compound  symmetry  case  method  greatest distance moved by any host atom [Å]
trigonal ZrPt3S2Se6  No. 156  neutral Li interstitial defect, 36 atoms per supercell  r2SCAN+D3(BJ)  0.158
tetragonal YSc2Zn  No. 99  neutral H interstitial defect, 32 atoms per supercell  DFT-r2SCAN  0.038
rhombohedral V2AlN  No. 166  neutral N self-interstitial, 28 atoms per supercell  DFT-r2SCAN  0.134
calcite-type FeBO3  No. 167  neutral B self-interstitial, 40 atoms per supercell  DFT-PBEsol  1.058
monoclinic PdAu  No. 12  neutral O interstitial defect, 36 atoms per supercell  DFT-r2SCAN  0.344
monoclinic WTiSn2S8  No. 12  neutral H interstitial defect, 24 atoms per supercell  DFT-r2SCAN  0.299